Simulation summary

* tetragonal Ta₄Mo in I4/mmm, no. 139: PET-OMAD-S (machine-learned potential) volume of the unit cell 171.2 Å³, number of atoms in the cell 10